Computed values

| compound | symmetry | system | theory | remark | result |
|---|---|---|---|---|---|
| melt-quenched amorphous Fe0.65B0.23Co0.12 | - | - | r²SCAN | a learned potential made the glass | material density 7.444 g/cc; average coordination number Z 12.16; mean bond length 2.445 Å; formation energy 0.006 eV per atom |
| RbFeSe2 | C2/c | +0.8% biaxial strain in the (010) plane | HSE12s | - | theoretical bandgap energy 2.37 eV |